When the (110) surface plane of La5Ru2 (space group C2/c, no. 15) (La-terminated, with Ru beneath) is calculated with r2SCAN meta-GGA, the vacuum work function is 2.6 eV.